DFT results

Within MEAM (force field), CoFeNi (Imm2, #44) is found to have a unit cell volume of 68.19 Å³ and a number of formula units Z of 2.
Bi2O2S (Amm2) was studied in r²SCAN+rVV10, where its unit cell volume (10 atoms) equals 189.3 Å³.
Within PBE, CNZr2 (C2/m, #12) is found to have a volume of the conventional unit cell (8 atoms) of 101.0 Å³ and a volume per atom of 12.62 Å³.
Within HSE06, Cu2Si2O5 (Ccc2) is found to have a volume of the unit cell (36 atoms) of 572.8 Å³.
Within MACE-MPA-0 (machine-learned potential), Ba2O6TiZr (P4mm, #99) is found to have a unit cell volume of 144.7 Å³, a number of formula units Z of 1 and a volume per atom of 14.47 Å³.
Within PBEsol, BaEuGe4Ir2Ru2 (C222, #21) is found to have a volume of the conventional unit cell of 378.3 Å³ and a number of formula units Z of 2.
Ca2Zr3O8 (C2/m) was studied in PBEsol, where its unit cell volume equals 365.3 Å³, its number of formula units Z equals 2 and its volume per atom equals 14.05 Å³.
Within PBEsol, Cr2FeGaN (P4/mmm, #123) is found to have a unit-cell volume of 52.85 Å³, a number of formula units Z of 1 and a volume per atom of 10.57 Å³.
NiCu4 (I4/mmm) was studied in EAM (force field), where its cell volume (10 atoms) equals 116.5 Å³ and its volume per atom equals 11.65 Å³.
Ca6N2PbSe (Fm-3m, #225) was studied in HSE06, where its volume of the unit cell (40 atoms) equals 903.6 Å³.
high-temperature Ir2LaSi2 was studied in PBEsol, where its conventional cell volume (Z = 2) equals 172.8 Å³ and its volume per atom equals 17.28 Å³.
Si9Sn7 (P3m1, #156) was studied in PBE, where its volume of the conventional unit cell (16 atoms) equals 421.1 Å³.
Mo3Pt2NiSi3 (P3m1) was studied in HSE06, where its unit cell volume equals 144.0 Å³ and its number of atoms in the cell equals 9.
Ni3ZnGa3Sn (R-3m) was studied in r²SCAN, where its unit cell volume (hexagonal axes) equals 716.6 Å³ and its number of formula units Z equals 6.
Zr15C13O4 (P-3m1) was studied in r²SCAN, where its volume of the conventional unit cell (Z = 1) equals 420.2 Å³.
AsKO2 (R-3m, #166) was studied in RPBE, where its cell volume (hexagonal axes) equals 186.5 Å³ and its number of formula units Z equals 3.
GaPt6Ta (P4/mmm, #123) was studied in PET-OMat-S (machine-learned potential), where its conventional cell volume (Z = 1) equals 125.6 Å³.
Within PBE+D3(BJ), Ga3InS2Se2 (Pm, #6) is found to have a conventional cell volume of 390.1 Å³, a number of formula units Z of 2 and a volume per atom of 24.38 Å³.
Within HSE06, Cu2PtAl3 (Cmmm) is found to have a volume of the conventional unit cell of 165.6 Å³ and a number of formula units Z of 2.
Within r²SCAN+rVV10, K2P2Pd (Cmcm, #63) is found to have a conventional cell volume (20 atoms) of 529.2 Å³.
Pt2SSe7Ti2 (P3m1, #156) was studied in GFN1-xTB (tight binding) (remark: doubtful: it relaxed to a cell whose proportions differ from the given one's by over 8%), where its conventional cell volume (12 atoms) equals 223.6 Å³ and its volume per atom equals 18.64 Å³.
Within PET-MAD-S 1.6 (machine-learned potential), AuBr2K (P-3m1, #164) is found to have a unit cell volume of 117.2 Å³, a number of formula units Z of 1 and a volume per atom of 29.30 Å³.
LuRhCo (Imma) was studied in PET-OMat-S (machine-learned potential), where its unit cell volume equals 191.4 Å³, its number of atoms in the cell equals 12 and its volume per atom equals 15.95 Å³.
Within MACE-MPA-0 (machine-learned potential), CoFeMnNi (P2/m, #10) is found to have a conventional cell volume of 44.87 Å³ and a number of formula units Z of 1.